DFT results

1. tungstenite (WS2) (space group P63/mmc), tungsten-on-sulfur antisite defect: r2SCAN+rVV10 with HSE06 band edges N_unpaired (q = +1) 1, N_unpaired (q = -1) 3